Calculations on Ag4BiSb (F-43m, no. 216) with GGA-PBEsol yield a cell volume of 490.2 Å³ and a number of atoms in the cell of 24.

Calculations on SnMg7S6Se2 (P3m1) with r²SCAN yield a cell volume (16 atoms) of 393.8 Å³ and a volume per atom of 24.62 Å³.

Calculations on barium metasilicate (P2_12_12_1, no. 19) with r²SCAN yield a cell volume of 321.6 Å³ and a number of formula units Z of 4.

With r²SCAN, we obtain for Sr3Ga2Ge2 (C2/m) a cell volume (Z = 2) of 388.6 Å³.

With HSEsol, we obtain for chalcopyrite AgFeSe2 a cell volume of 377.6 Å³, a number of formula units Z of 4 and a volume per atom of 23.60 Å³.

With r2SCAN+U, we obtain for F5MgNi (P2_1/c, no. 14) a cell volume of 314.4 Å³ and a number of atoms in the cell of 28.

With GGA-PBEsol, we obtain for LaGaAl (P-6m2) a cell volume of 71.31 Å³ and a number of atoms in the cell of 3.

Calculations on O4RuTi (P-42_1m, no. 113) with GGA-PBE yield a cell volume of 127.9 Å³, a number of atoms in the cell of 12 and a volume per atom of 10.66 Å³.

With MACE-MPA-0+D3(BJ) (machine-learned potential), we obtain for Mg4O5Zn (C2/m, no. 12) a cell volume of 188.8 Å³ and a number of atoms in the cell of 20.

Calculations on Ba2Nb2O5 (P4/mmm) with r²SCAN yield a cell volume of 138.2 Å³ and a number of atoms in the cell of 9.

With r²SCAN, we obtain for GeY (Pnma, no. 62) a cell volume of 363.5 Å³ and a number of atoms in the cell of 16.

With r²SCAN, we obtain for Sc4Al3C6 (P63/mmc) a cell volume (Z = 2) of 316.4 Å³ and a volume per atom of 12.17 Å³.